* lanthanum zinc aluminum sulfide La3ZnAlS7 (P63), Al_{Zn} center, in the growth limit that most favours this defect: r2SCAN with HSE06 band edges formation energy with Fermi level in mid gap 0.25 eV
* ordered Rb0.5Li0.5CdCl3 (C2/c): r2SCAN+rVV10 mean Bader basin volume (Rb) 26.4 Å³, mean Bader basin volume (Li) 3.6 Å³, mean Bader basin volume (Cd) 20.1 Å³, mean Bader basin volume (Cl) 35.0 Å³
* potassium platinum germanide KPt2Ge5 (I4/mcm): r²SCAN energy of formation -0.06 eV/atom
* TiVSn4 (I4/mcm): r2SCAN with spin–orbit coupling magnetic anisotropy constant 0.35 MJ/m³, magnetic anisotropy energy 0.14 meV per magnetic atom, spin magnetisation 0.07 T
* lead cadmium tin bromide PbCdSn2Br8 (P2/m): r2SCAN+rVV10 field gradient Vzz (Pb) -6.93 ×10²¹ V/m², field gradient's asymmetry (Pb) 0.86, field gradient Vzz (Cd) 2.08 ×10²¹ V/m², field gradient's asymmetry (Cd) 0.35, field gradient Vzz (Sn) -1.70 ×10²¹ V/m², field gradient's asymmetry (Sn) 0.71
* ordered Hf0.5Zr0.5O2 (Pc), Y_{Hf}–La_{Zr} complex, ordered alloy: HSE (remark: the host may rearrange around La_Zr–Y_Hf(+1); the host may rearrange around La_Zr(+1)) binding energy (positive if they attract) (La_Zr(+1) + Y_Hf(0) → La_Zr–Y_Hf(+1)) 0.84 eV
* brookite TiO2 (Pbca), holes: HSE06 with spin–orbit coupling highest power factor over relaxation time (300 K) 15 ×10¹⁰ W/(m K² s), highest power factor over relaxation time (600 K) 34 ×10¹⁰ W/(m K² s), highest power factor over relaxation time (900 K) 45 ×10¹⁰ W/(m K² s)
* In5CN4 (I4/m): r²SCAN density of states within about 0.2 eV of the Fermi level 0.465 states/eV per atom
* Sc2GeTe4 (C2/m), Zr on Sc's site, in the growth that favours it most: r2SCAN+rVV10 with HSE06 band edges formation energy with Fermi level at valence band top (charge +1) 0.18 eV, formation energy with Fermi level at valence band top (charge 0) 0.94 eV, formation energy with Fermi level at valence band top (charge -1) 1.85 eV, formation energy with Fermi level at valence band top (charge -2) 2.78 eV, formation energy with Fermi level at valence band top (charge -3) 4.06 eV
* WxRh1−xO2 (x = 0.75) (P42/mnm), randomly mixed alloy: r2SCAN+U energy of formation -1.83 eV/atom
* double perovskite CaFeTi2O6: r2SCAN+U energy above hull 11 meV/atom, density 4.49 g/cm³
* Sc2RuPt (P4/mmm), +3% biaxial strain in the (100) plane: LDA (remark: doubtful) density of states within about 0.2 eV of the Fermi level 0.256 states/eV per atom, mean Fermi velocity 4.923 10⁵ m/s
* Mn3Ni3As2P (P-62m): r²SCAN resistivity times mean free path along worst axis 40.0 ×10⁻¹⁶ Ω m²
* Mn(SO4)F (P-1): r2SCAN+U effective density of valence states at 300 K 4.1e+20 per cm³, distance to the next valence band of its spin 0.06 eV, distance to the valence top of the other spin 0.67 eV
* intermetallic Zr2Ni2Sn (Cmmm): HISS (remark: without LO-TO splitting) top optical phonon 256 cm-1
* Si2H2Cl4 (P21/c), under uniaxial strain of +0.5% in the [001] direction: HSE06+BSE binding energy of the lowest direct exciton 1.711 eV, energy of the lowest bright exciton 4.128 eV, refractive index at 589 nm with excitons 1.832
* potassium lithium uranium bromide K2LiUBr6 (Fm-3m): HSE calculated band gap 2.60 eV
* yttrium manganese silicide YMnSi2 (Pnma): r²SCAN states at the Fermi level 0.55 per eV per atom
* CaInGe (C2/m): r²SCAN energy of formation -0.52 eV/atom
* intermetallic AgTi5 (P-6m2): PET-MAD-S 1.6 (machine-learned potential) volume 17.3 Å³/atom
* MgAu2SiS4 (I-42m): GGA-PBEsol density 5.734 g/cm³, mean distance to the nearest neighbour 2.268 Å, lattice constant a 5.536 Å, lattice constant c 10.86 Å, mean distance from the Au site to its 4 nearest neighbours 2.463 Å
* barium indium arsenide Ba3In2As4 (C2/c): r2SCAN+rVV10 highest phonon frequency 219 cm-1, highest longitudinal phonon frequency at gamma 219 cm-1, mean phonon frequency 113 cm-1, Debye temperature of the mean phonon frequency 217 K, widest phonon gap 0 cm-1, zero point energy 21.0 meV/atom
* Mn7GeN2 (P4/mmm): r²SCAN net moment 0.26 μB/atom
* beta-LiGaO2: r²SCAN largest Pockels coefficient 1.61 pm/V, largest n3r 8.97 pm/V, largest n3r over the permittivity along the field 1.26 pm/V
* non-crystalline SiO (atomic ratio Si:O = 33.3:66.7), H_{i} center: HSE (remark: this method missed its lab check; a learned potential made the glass; HSE06 spreads holes too much in silica; only 5 of 12 sites gave a value) standard deviation over sites of the vertical level above valence band (charge 0 to -1) 0.09 eV
* intermetallic NbRh6Zn5 (Cmmm): r²SCAN wavelength (dip in reflectance) 580 nm, reflectance (dip in reflectance) 52 %
* intermetallic Ba3Ag2Sn2, (001) surface slab, ≈8-Å-thick layer with the outermost Sn substituted by In, indices in the ordered crystal's lattice basis: HSEsol density of states within about 0.2 eV of the Fermi level 0.888 states/eV per atom
* TbRu2CP (Cmcm): r²SCAN (remark: metallic, and in good metals electrons carry most of the heat) electronic thermal conductivity by Wiedemann Franz at 300 K 24 W/(m K), bulk over shear modulus 2.34, longitudinal sound speed 5.92 km/s, transverse sound speed 3.09 km/s, mean sound speed 3.45 km/s, Debye temperature 421 K, minimum lattice thermal conductivity 1.1 W/(m K)
* intermetallic TaZnAl (P4/nmm): BLYP (remark: doubtful: it includes the strain energy of another functional's geometry) energy of formation -0.16 eV/atom
* indium selenide InSe (Pmmn): r2SCAN+rVV10 resistivity times mean free path along worst axis 229 ×10⁻¹⁶ Ω m²
* Mg6Pd2Ga (Immm): r²SCAN plasma frequency 4.45 eV, rms Fermi velocity 6.67 ×10⁵ m/s, resistivity times mean free path 17.9 ×10⁻¹⁶ Ω m², lowest plasma frequency 4.18 eV, highest plasma frequency 4.65 eV, resistivity times mean free path along best axis 15.9 ×10⁻¹⁶ Ω m²
* T-YTaO4 (I41/a), Zr on Y's site: HSE transition level above valence band (+1/0) 5.21 eV, transition level below conduction band (+1/0) 0.85 eV